Task: estimate the DFT-PBE result for ZrNbN2 (P-6m2).
Answer: cell volume V (Z = 1) 45.48 Å³

Task: estimate the DFT-PBE result for Co4Zr4Ge7 (I4/mmm).
Answer: conventional cell volume (Z = 4) 922.8 Å³

Q: What does rev-vdW-DF2 give for Sr4Nd4Ga3AlO16 (P1)?
A: The cell volume is 365.4 Å³, the number of atoms in the cell is 28 and the volume per atom is 13.05 Å³.

Task: estimate the DFT (r2SCAN) result for Rb2BiPb3 (R-3m).
Answer: volume of the unit cell (hexagonal axes) 667.1 Å³ and number of formula units Z 3

Q: What does r2SCAN+rVV10 give for Ga2AlTe3 (C2/m)?
A: The unit-cell volume (24 atoms) is 743.3 Å³ and the volume per atom is 30.97 Å³.

Q: What does DFT-PBE give for AlGaSb2 (P3m1)?
A: The volume of the unit cell is 241.0 Å³, the number of formula units Z is 2 and the volume per atom is 30.12 Å³.

Task: estimate the DFT (r2SCAN) result for K2FeRuS6 (R3m).
Answer: cell volume V (hexagonal axes) 663.7 Å³ and number of atoms in the cell 30

Q: What does DFT-PBEsol give for TaSiAs (P4/nmm)?
A: The volume of the unit cell (6 atoms) is 95.09 Å³.

Q: What does DFT (r2SCAN) give for NaBaCdSb (P-43m)?
A: The unit cell volume (Z = 4) is 534.9 Å³.

Task: estimate the optB86b-vdW result for Ta7Cr (I4/mmm).
Answer: cell volume (Z = 2) 274.4 Å³

Task: estimate the PET-OMat-S (machine-learned potential) result for PdSe2 (C2/m).
Answer: cell volume 124.3 Å³, number of atoms in the cell 6 and volume per atom 20.71 Å³

Q: What does DFT-PBEsol give for Al5P4Sb (R3m)?
A: The unit cell volume (hexagonal axes) is 660.4 Å³ and the number of formula units Z is 3.

Q: What does rigid-ion Morse (force field) give for Sr2ZrTiO6 (Fm-3m)?
A: The cell volume is 525.8 Å³ and the number of formula units Z is 4.

Task: estimate the r2SCAN+D3(BJ) result for Hf3S2Se2Te2 (P3m1).
Answer: volume of the unit cell (Z = 1) 232.9 Å³

Q: What does DFT (r2SCAN) give for YMgNiZn (F-43m)?
A: The unit cell volume is 290.1 Å³ and the number of atoms in the cell is 16.

Task: estimate the AM05 result for B2 RhFe.
Answer: unit cell volume 25.99 Å³ and number of atoms in the cell 2

Q: What does DFT-PBE give for rock-salt germanium selenide?
A: The cell volume is 180.9 Å³, the number of atoms in the cell is 8 and the volume per atom is 22.61 Å³.

Task: estimate the DFT (r2SCAN) result for Ca6GaSiN2 (Fm-3m).
Answer: cell volume (Z = 4) 894.4 Å³

Task: estimate the r2SCAN+SOC result for vacancy-ordered double perovskite Cs2TeBr6 (Fm-3m).
Answer: unit cell volume 1357 Å³ and number of formula units Z 4

Q: What does PET-OMat-S (machine-learned potential) give for YCoGe (P4/nmm)?
A: The conventional cell volume (6 atoms) is 109.7 Å³ and the volume per atom is 18.28 Å³.

Q: What does PBE+D3(BJ) give for KNaZn2F6 (Fm-3m)?
A: The cell volume (40 atoms) is 534.7 Å³.

Q: What does DFT-PBEsol give for Ta3V2Ni (Cmmm)?
A: The volume of the unit cell (12 atoms) is 178.2 Å³ and the volume per atom is 14.85 Å³.

Task: estimate the WC result for Ba2InO3F (P4/nmm).
Answer: unit cell volume (Z = 2) 240.6 Å³ and volume per atom 17.18 Å³

Q: What does r2SCAN+rVV10 give for Gd2SnO4 (Immm)?
A: The unit cell volume (14 atoms) is 200.1 Å³.